Computed values

With r²SCAN+rVV10, we obtain for a neutral Hg vacancy in HgPbO3 in R-3 (40-atom cell) a net spin moment of the cell of 2.074 μB and a largest spin moment on one atom of 0.175 μB. Calculations on a neutral calcium-site vacancy in InOsCa2O6 in P21/c (supercell of 40 atoms) with DFT (PBEsol) (remark: not the ground state) yield a net spin moment of the cell of 10 μB and a largest spin moment on one atom of 1.238 μB. Calculations on platinum replacing silver in 2H delafossite AlAgO2 (1 in every 8 substituted) with DFT (r2SCAN) (remark: doubtful) yield a net spin moment of the cell of 0.250 μB and a largest spin moment on one atom of 0.103 μB. With MS0, we obtain for Cu substituting for Ge (4-fold site) in titanite-type CaGe2O5 in C2/c (1 in 8) a net spin moment of the cell of 3 μB and a largest spin moment on one atom of 1.013 μB. Calculations on sulfur replacing oxygen (site 4 of 4) in V5Cs2O13 in I4mm (1 in every 26 substituted) with DFT (r2SCAN) yield a net spin moment of the cell of 2 μB and a largest spin moment on one atom of 0.612 μB. With DFT (LDA), we obtain for cobalt replacing bismuth in Bi2SrO6 in P-31m (1 in every 6 substituted) a net spin moment of the cell of 2 μB and a largest spin moment on one atom of 1.177 μB. With GAM, we obtain for palladium replacing nickel in NiCa2N2 in I4/mmm (1 in every 6 substituted) (remark: doubtful: a missing or small moment may come from starting with too little spin, or none) a net spin moment of the cell of 1.904 μB.